Simulation summary

We ran r²SCAN with spin–orbit coupling on free holes in C₆H₆CdN₄O₄ (P1̄, no. 2) (remark: The holes are so heavy that they may hop rather than move in bands, which the calculation assumes) and found that its highest power factor over relaxation time (300 K) is 4.2 ×10¹⁰ W/(m K² s), its highest power factor over relaxation time (600 K) is 3.3 ×10¹⁰ W/(m K² s) and its highest power factor over relaxation time (900 K) is 3.2 ×10¹⁰ W/(m K² s).

When free holes in Al1 As1 Ga1 P1 (R3m, no. 160) is calculated with r²SCAN with spin–orbit coupling, the highest power factor over relaxation time (with a coefficient of at least 100 microvolt per K, 300 K) is 9.8 ×10¹⁰ W/(m K² s) and the highest power factor over relaxation time (with a coefficient of at least 100 microvolt per K, 600 K) is 39 ×10¹⁰ W/(m K² s).